Simulation summary

At the r2SCAN level, Zr4ZnGa (P4/mcc) shows an interstitial electron count per f.u. of 0.08.
At the r2SCAN level, rhombohedral Ba7Ir12B12 (R-3m, No. 166) shows an interstitial electron count per f.u. of 0.33.
According to r2SCAN, orthorhombic Ba12MgAu5 (Immm, No. 71) has an interstitial electron count per f.u. of 0.45.
At the r2SCAN+rVV10 level, monoclinic Ba4PdCu (P2/m, No. 10) shows an interstitial electron count per f.u. of 0.05.
At the r2SCAN level, tetragonal YMg12 (I4/mmm, No. 139) shows an interstitial electron count per f.u. of 9.11.
At the r2SCAN level, orthorhombic Sc3CuAl (Cmcm, No. 63) shows an interstitial electron count per f.u. of 0.29.
According to r2SCAN, tetragonal Ba2SrZn (P4mm, No. 99) has an interstitial electron count per f.u. of 0.04.
At the r2SCAN+rVV10 level, orthorhombic Ca3BiTe (Cmce, No. 64) shows an interstitial electron count per f.u. of 0.39.
At the r2SCAN level, Sc2S (Pnma) shows an interstitial electron count per f.u. of 0.07.
At the r2SCAN level, Er6Zn23 (Fm-3m) shows an interstitial electron count per f.u. of 0.21.
At the r2SCAN level, trigonal Sr6Sn2N (P-3m1, No. 164) shows an interstitial electron count per f.u. of 0.38.
At the r2SCAN level, tetragonal Mg2Zr2Ag (I4/mmm, No. 139) shows an interstitial electron count per f.u. of 0.14.
At the r2SCAN level, tetragonal MgHf3Ru2 (P4/mmm, No. 123) shows an interstitial electron count per f.u. of 0.60.
According to r2SCAN, hexagonal Sc7P3 (P63mc, No. 186) has an interstitial electron count per f.u. of 0.22.